PdSi9 (I-4m2) | r²SCAN | modulus of rigidity (G): 66 GPa | modulus of elasticity: 163 GPa
CdCaK2P2 (No. 72) | r²SCAN+rVV10 | modulus of rigidity (G): 16.4 GPa | modulus of elasticity: 41.6 GPa | Poisson's ratio ν: 0.27 | crystallographic density Dx: 2.91 g/cc | bulk modulus of elasticity: 30.3 GPa | elastic anisotropy (universal index): 0.56